hexagonal Nb-Rh-Al compound Nb$_2$RhAl$_3$ [P6$_3$/mmc, No. 194] | r²SCAN | 400–700 nm absorption cross section per volume of a sphere in water in the small-particle limit 14 μm²/μm³ | 700–1350 nm absorption cross section per volume of a sphere in water in the small-particle limit 4.9 μm²/μm³
monoclinic Y$_3$CS$_2$ [C2/m, No. 12] | r²SCAN | 400–700 nm absorption cross section per volume of a sphere in water in the small-particle limit 12 μm²/μm³ | 700–1350 nm absorption cross section per volume of a sphere in water in the small-particle limit 23 μm²/μm³
trigonal titanium tantalum selenide (Ti$_2$TaSe$_6$) [P$\bar{3}$1m, No. 162] | r2SCAN+rVV10 | 400–700 nm absorption cross section per volume of a sphere in water in the small-particle limit 17 μm²/μm³ | 700–1350 nm absorption cross section per volume of a sphere in water in the small-particle limit 6.0 μm²/μm³
tetragonal La-Mg-Ni-Sn compound La$_2$MgNi$_3$Sn$_4$ [P$\bar{4}$m2, No. 115] | r²SCAN | 400–700 nm absorption cross section per volume of a sphere in water in the small-particle limit 17 μm²/μm³ | 700–1350 nm absorption cross section per volume of a sphere in water in the small-particle limit 8.0 μm²/μm³
tetragonal Mg-Ag-Ga compound Mg$_2$AgGa [P4/mmm, No. 123] | r²SCAN | 400–700 nm absorption cross section per volume of a sphere in water in the small-particle limit 11 μm²/μm³ | 700–1350 nm absorption cross section per volume of a sphere in water in the small-particle limit 1.5 μm²/μm³
trigonal Ba-Ca-Ag-Zn compound BaCaAg$_2$Zn$_2$ [P$\bar{3}$m1, No. 164] | r²SCAN | 400–700 nm absorption cross section per volume of a sphere in water in the small-particle limit 31 μm²/μm³ | 700–1350 nm absorption cross section per volume of a sphere in water in the small-particle limit 5.2 μm²/μm³
tetragonal Ti-Cu-Ga compound Ti$_4$CuGa$_5$ [P4/m, No. 83] | r²SCAN | 400–700 nm absorption cross section per volume of a sphere in water in the small-particle limit 14 μm²/μm³ | 700–1350 nm absorption cross section per volume of a sphere in water in the small-particle limit 4.9 μm²/μm³
Ca2Ir2ZnGa3 [Cm] | r²SCAN | 400–700 nm absorption cross section per volume of a sphere in water in the small-particle limit 21 μm²/μm³ | 700–1350 nm absorption cross section per volume of a sphere in water in the small-particle limit 5.6 μm²/μm³